ScZrRhCu (#216) by DFT-r2SCAN -> Sc 3d projected DOS at the Fermi level (states/eV per Sc atom) 0.56, Zr 4d projected DOS at the Fermi level (states/eV per Zr atom) 1.20, Rh 4d projected DOS at the Fermi level (states/eV per Rh atom) 0.35, Cu 3d projected DOS at the Fermi level (states/eV per Cu atom) 0.15
Si (111) covered by PdSi by r2SCAN with HSE06 band edges (remark: this method failed its lab check) -> Φ$_{Bn}$ 0.60 eV, Φ$_{Bp}$ 0.52 eV
uranium arsenide (#221) by DFT-r2SCAN -> real part of the dielectric function at 633 nm 6.5, imaginary part of the dielectric function at 633 nm 24
Rb$_3$MnSc$_2$S$_6$ (#12) by r2SCAN shifted to the HSE06 gap -> theoretical absorption onset relative to the band gap 0.05 eV, photon energy hν at the 10 per micron onset of direct absorption 2.79 eV, α$_{dir}$(589 nm) 4.6 per μm, ideal solar cell efficiency η (thickness L = 0.5 μm, direct absorption) 22.4 %
PtIn2 on 4H-SiC(000-1) by DFT-r2SCAN -> interfacial energy σ 1.71 J m⁻²
C$_9$H$_9$Br$_2$CuN$_2$ (#12) by r2SCAN+rVV10 -> elastic modulus c$_{44}$ 2.0 GPa, elastic modulus c$_{55}$ 16.5 GPa, elastic modulus c$_{66}$ 4.6 GPa, elastic modulus c$_{15}$ 3.0 GPa, elastic modulus c$_{25}$ -0.6 GPa, elastic modulus c$_{35}$ -0.4 GPa
ordered Mg$_{0.75}$Zn$_{0.25}$Se (#215) by r2SCAN+rVV10 -> phononic thermal conductivity κ$_{ph}$ parallel to the crystallographic a axis at room temperature from the BTE at the r2SCAN level 15.57 W/m·K, lattice thermal conductivity along the b axis at room temperature (BTE, r2SCAN) 15.57 W/m·K, phonon thermal conductivity along the c axis at room temperature from r2SCAN Boltzmann transport calculations 15.57 W/m·K, MFP below which phonons contribute 50% of κ$_{lat}$ at room temperature (r²SCAN, BTE) 123.3 nm, direction-averaged phonon thermal conductivity of the isotopically pure crystal at room temperature from the Boltzmann transport equation with r2SCAN 16.57 W/m·K, Γ$_{4ph}$/Γ$_{total}$ of heat-carrying phonons at room temperature (r2SCAN, BTE) 15.9 %
Cu$_3$NbS$_4$ (100) [P$\bar{4}$3m] with a Ca$_3$Ti$_2$O$_7$ (100) [Cmc2$_1$] overlayer by r2SCAN+rVV10 -> minimum interfacial distance 1.82 Å